First-principles data

crystal & space group & functional & remark & result \\
\hline
monoclinic Zn5Ni3La4 & Pm & DFT-PBE & - & total spin moment 0.00 μB per formula unit \\
tetragonal AuTa & P4/mmm & DFT (r2SCAN) & - & magnetic moment per formula unit 0.00 μB \\
tetragonal Al5Cu3NiCo & P4mm & r2SCAN+rVV10 & another spin order may be lower & total spin moment 0.73 μB per formula unit \\
cubic AlBe2Ir & Fm-3m & DFT (r2SCAN) & - & net magnetic moment per f.u. 0.00 μ_B \\
monoclinic NbNaTe2 & P2_1/m & r2SCAN+rVV10 & - & net magnetisation 0.00 μB per formula unit \\
Ta4TiC2N3 & P3m1 & DFT-PBEsol & another spin order may be lower & magnetic moment per formula unit 0.57 μB \\
Pt5Ga3 & Pmma & DFT (r2SCAN) & - & magnetic moment 0.00 μB/formula unit \\
Sc3CoPt2 & P4/mmm & PBEsol+SOC & - & magnetic moment 0.39 μB/formula unit \\
monoclinic Cr2Br5 & C2/c & DFT (r2SCAN) & another spin order may be lower & magnetic moment 7.0 μB/formula unit \\
Rb2LiAlAs2 & Pmma & HSE06+D3 & - & net moment per formula unit 0.00 μB \\
monoclinic NbSe2Br2 & C2/m & vdW-DF-cx & - & net magnetic moment 0.00 μB/formula unit \\
tetragonal Mn3Ge5 & P-4n2 & DFT (r2SCAN) & - & total magnetic moment per formula unit 0.04 μB \\
KSmTe2 & R-3m & BEEF-vdW & other calculations of this phase find no net moment & magnetic moment per formula unit 5.05 μB \\
orthorhombic Cu8GeS6 & - & DFT (r2SCAN) & - & total spin moment 0.00 μB per formula unit \\
tetragonal BeKP & P4/nmm & hybrid DFT (HSE06) & - & magnetic moment per formula unit 0.00 μB \\
tetragonal AlFe2TiO6 & P4/mmm & HSEsol & doubtful: the cells may be in different spin or electronic states, so their differences needn't come from the stated change; another spin order may be lower & magnetic moment 6.25 μB per formula unit \\
PdPb2 & Fm-3m & r2SCAN+rVV10 & - & net magnetic moment per f.u. 0.00 μ_B \\
TiBiAl2O6 & R32 & hybrid DFT (HSE06) & another spin order may be lower & net magnetic moment 1.0 μB/formula unit \\
rhombohedral GaSrSbO & R3m & r2SCAN+rVV10 & - & magnetic moment 0.00 μB/formula unit \\
tetragonal TaCrSr2O6 & I4/m & hybrid DFT (HSE06) & not the ground state & magnetic moment 3.0 μB/formula unit \\
cubic InCu4Gd & F-43m & r2SCAN+rVV10 & - & magnetic moment 0.00 μB per formula unit \\
hexagonal CoLu & P6_3/mmc & DFT (r2SCAN) & - & net magnetic moment 0.00 μB/formula unit \\
MAX-phase GaTi2N & - & DFT (r2SCAN) & - & total magnetic moment 0.00 μB per formula unit \\
tetragonal Ni2Sm2Si2I & P-4m2 & DFT (r2SCAN) & 4f moments left out & magnetic moment 0.00 μB/formula unit \\
D03-ordered AlFe3 & - & r2SCAN+D3 & - & net magnetic moment 7.34 μB per formula unit \\
orthorhombic Ni3CsB3 & Cmcm & DFT (r2SCAN) & - & total magnetic moment 0.00 μB/formula unit \\
Li2MgZnSb2 & I-42d & optB86b-vdW & - & magnetic moment per formula unit 0.00 μB \\
tetragonal Mn2BaSb2 & I4/mmm & DFT-PBEsol & not the ground state & magnetic moment 7.07 μB/formula unit \\
cubic AuLi2Na & Fm-3m & DFT (r2SCAN) & - & magnetic moment 0.00 μB/formula unit \\
orthorhombic Pt5CoFe6 & Immm & DFT (r2SCAN) & - & net magnetic moment 22.61 μB/formula unit \\
tetragonal TiBrCl & P4/nmm & DFT-PBE & another spin order may be lower & net magnetic moment per f.u. 2.00 μ_B \\
trigonal AlSiTe3 & P-31m & r2SCAN+rVV10 & - & total magnetic moment 0.00 μB per formula unit \\